At the HSE06 level, CuScSeS (space group No. 12) shows a theoretical direct band gap of 1.77 eV.
At the HSE06 level, RbKSn₂As₂ (space group No. 156) shows a theoretical direct band gap of 0.84 eV, a bandgap calculated with spin–orbit coupling (SOC) of 0.79 eV and a theoretical direct gap Eg,dir with spin-orbit coupling included of 0.81 eV.
According to HSE06, Tl3VO4 (space group P63) has a theoretical direct band gap of 3.85 eV and a bandgap calculated with spin–orbit coupling (SOC) of 3.29 eV.
According to r2SCAN+rVV10, Rb2Ba(SeO3)2 (space group R-3m) has a theoretical direct band gap of 4.45 eV.